Compound; Symmetry; Case; Functional; Remark; Result
In2TiF6; P-3m1; -; r2SCAN+U shifted to the HSE06 gap; -; "absorption threshold for vertical transitions at α = 1 μm⁻¹ 3.55 eV; calculated absorption onset relative to the band gap 0.00 eV; absorption threshold for vertical transitions at α = 10 μm⁻¹ 3.59 eV; direct optical absorption coefficient α at λ = 589 nm 0.00 per μm; ideal PCE at 0.5 μm absorber thickness (direct transitions only) 1.1 %"
trigonal ordered MnI1.5Br0.5; #156; -; r2SCAN+U+rVV10; -; bromine site moment -0.05 Bohr magnetons
monoclinic Cs3Sr2UO6; #12; -; HSE06 hybrid DFT; -; maximum absolute local magnetic moment on U (atomic-sphere integration) 0.90 Bohr magnetons
tetragonal Hf4Ni15Sn; #123; -; r2SCAN meta-GGA; -; "ε2^inter(0.5 eV) 15; ε2^inter(0.75 eV) 17; ε2^inter(1 eV) 38; ε2^inter(1.25 eV) 38; ε2^inter(1.5 eV) 43; ε2^inter(2 eV) 34"
Ca2Si; P4/nmm; -; r2SCAN meta-GGA; -; bulk modulus 36 GPa
tetragonal Li2ZnSnS4; #121; -; PET-OMAD-S (machine-learned potential); -; "single-crystal elastic constant C44 20.64 GPa; Hill-averaged Poisson ratio 0.315; polycrystalline longitudinal elastic wave velocity vl 4.576 km/s; aggregate shear-wave velocity VS 2.380 km/s; elastic-constant Debye temperature TD 288.6 K"
orthorhombic ordered Ba0.5Ca0.5Mg0.75Cd0.25; #69; superlattice period 1 + 1; r2SCAN+SOC; -; D(E) averaged from about 0.4 eV below to about 0.4 eV above EF 0.816 states/eV per atom
tetragonal LaCu2B2C; #139; -; PET-MAD-S 1.6 (machine-learned potential); -; "modulus of rigidity (Hill average) 53.37 GPa; VRH-averaged elastic modulus E 141.1 GPa; single-crystal elastic constant C11 208.1 GPa; single-crystal elastic constant C12 85.93 GPa; single-crystal elastic constant C13 109.8 GPa; single-crystal elastic constant C33 163.7 GPa"
PdV2Se6; C2/m; -; r2SCAN with the coupling to phonons; -; electronic heat capacity coefficient calculated with r2SCAN, after any correction for spin-orbit interaction 9.46 mJ/(mol K²)
β-sodium trioxovanadate(V); #62; conduction electrons; r2SCAN + SOC; The electrons are so heavy that they may hop rather than move in bands, which the calculation assumes; "thermoelectric power (TEP) at 600 K with doping of 1e+18 per cubic centimetre -855 uV/K; thermoelectric power (TEP) at 600 K with doping of 1e+19 per cubic centimetre -656 uV/K; thermoelectric power (TEP) at 600 K with doping of 1e+20 per cubic centimetre -458 uV/K; thermoelectric power (TEP) at 600 K with doping of 1e+21 per cubic centimetre -259 uV/K"
tetragonal Hg3BeSe4; #121; (001) face; r2SCAN meta-GGA; -; surface formation energy 0.21 J/m²
La4RhAg; F-43m; -; r2SCAN meta-GGA; -; cell volume per atom 29.5 Å3/atom
monoclinic ordered Cd0.2Hg0.2Zn0.6Se; #8; -; DFT (PBEsol); -; "strong-absorption edge at α = 10 × 10⁴ cm⁻¹ 2.192 eV; power reflection coefficient at 589 nm 27.87 %; refractive index n (λ = 589 nm) 3.174; refractive index n (λ = 193 nm) 1.940; extinction coefficient at 193 nm 1.753"
WRu2Ni; P4/mmm; -; r2SCAN meta-GGA; -; "lattice parameter a 3.821 Å; lattice constant c 3.643 Å; mass per unit volume 13.88 g cm⁻³; mean nearest-neighbour distance 2.640 Å; distance from ruthenium to the closest atom in its first coordination shell 2.640 Å; distance from ruthenium to the furthest atom in its first coordination sphere 2.702 Å"
C12H11Cl2HgNOS; P-1; -; r2SCAN+rVV10; -; effective mass of electrons 2.10 m0
orthorhombic Ni5GaAl2; #65; (221) face, without spin polarization; r2SCAN meta-GGA; -; electron work function 4.90 eV
tetragonal AgCu2SbTe4; #121; ε_biax = -0.75% in the (110) plane; MACE-MPA-0 (machine-learned potential); -; minimum optical phonon frequency ω_min at the Γ point (imaginary modes negative) 38.82 cm⁻¹
amorphous Zn67In33 oxide; -; -; r2SCAN+rVV10; a learned potential made the glass; "glass-limit thermal conductivity at 300 K from Cahill's formula 0.90 W/m-K; Cahill-Pohl minimum thermal conductivity at high temperature 1.0 W/m-K; longitudinal sound velocity 4.89 km/s; transverse speed of sound 2.39 km/s"
tetragonal W2FePt; #139; -; r2SCAN meta-GGA; -; "electric field gradient asymmetry η at the tungsten nucleus 0.00; Fe-site Vzz -9.26 ×10²¹ V/m²; electric field gradient asymmetry η at the iron nucleus 0.00"
SrErCuS3; Cmcm; -; r2SCAN meta-GGA; -; frequency of the highest polar LO mode 303 cm⁻¹
hexagonal Nb2Co3Ge; #194; (11-21) face, without spin polarization; DFT (PBEsol); -; surface formation energy 2.73 J/m²
trigonal Ag7Mg7Fe3AlO3F27; #143; -; r2SCAN meta-GGA; -; "modulus of elasticity in shear 37 GPa; elastic modulus 97 GPa"
AlP/AlP0.0625As0.9375 on a (001) AlP0.0625As0.9375 substrate; -; -; HSE06 + SOC; -; "conduction-band edge of AlP0.0625As0.9375 above that of AlP 0.426 eV; valence-band edge of AlP above that of AlP0.0625As0.9375 -0.320 eV; calculated bandgap of AlP 1.882 eV; calculated bandgap of AlP0.0625As0.9375 1.988 eV"
RbAuSe; Pmma; -; r2SCAN+rVV10; -; "Rb-site Vzz -2.31 ×10²¹ V/m²; electric field gradient asymmetry η at the rubidium nucleus 0.22; abs(CQ) for Rb 7.45 MHz; highest-frequency Rb NQR line 3.76 MHz; Se-site Vzz -25.9 ×10²¹ V/m²; electric field gradient asymmetry η at the selenium nucleus 0.50"
hexagonal MnCuGa; #194; (11-20) face; r2SCAN meta-GGA; -; electron work function 4.63 eV
monoclinic barium bromosilicate (Ba5SiO4Br6); #15; (12-1) face, top layer Si, then BaOBr2; r2SCAN+rVV10; -; shift of the outer Si atoms toward the vacuum, relative to the slab midplane -0.76 Å
orthorhombic PbHg4S3Se2; #44; -; r2SCAN+rVV10; -; directionally averaged hole effective mass (harmonic mean) 0.158 m0
rhombohedral MnNpBr6; #148; -; r2SCAN+U+rVV10; -; "electron DOS mass mde 4.0 m0; conduction-band effective DOS at 300 K 2e+20 cm^-3; energy distance to the next-lowest conduction band with the same spin orientation 0.05 eV; exchange splitting between the conduction band minima of the two spin channels 0.79 eV; hole effective mass 3.1 m0; mdh* 5.2 m0"
monoclinic C15H13F; #9; -; r2SCAN+rVV10; -; "elastic tensor component C44 4.3 GPa; elastic tensor component C55 3.5 GPa; elastic tensor component C66 7.0 GPa; elastic tensor component C15 1.3 GPa; elastic tensor component C25 1.4 GPa; elastic tensor component C35 -1.2 GPa"
orthorhombic YAuOS; #67; ε_biax = +1% in the (001) plane; r2SCAN meta-GGA; doubtful; directionally averaged hole effective mass (harmonic mean) 0.361 m0
cubic Ta3Te; #223; -; DFT-LDA; -; minimum optical phonon frequency ω_min at the Γ point (imaginary modes negative) 91.83 cm⁻¹
monoclinic GeSeS; #14; N-on-Se substitution (NSe); r2SCAN+rVV10 with HSE06 band edges; -; photoluminescence linewidth at 300 K for recombination of a conduction-band electron with the defect in charge state 0 0.40 eV